Crystal; Space group; Theory; Size of the spin moment per plutonium atom with spin-orbit interaction included [Bohr magnetons]; Total spin moment M_spin with spin–orbit coupling (SOC) [μB per formula unit]
Li₂PuBr₆; P3̄1m, #162; r2SCAN+rVV10; 3.82; 3.88